We ran PBE+D3(BJ) on a 2D sheet of WMo3SeTe7 (#6) (1 layer) and found that its cleaving energy is 0.6 J/m^2. When a 2D sheet of GaS (#186) (2 layers) is calculated with LDA, the cleaving energy is 0.2 J/m^2. We ran PBE+D3(BJ) on a 2D sheet of NbSSe (#186) (4 layers) and found that its cleaving energy is 0.6 J/m^2. We ran PBE+D3(BJ) on a 2D sheet of CdI2-type MgCl2 (1 layer) and found that its cleaving energy is 0.2 J/m^2.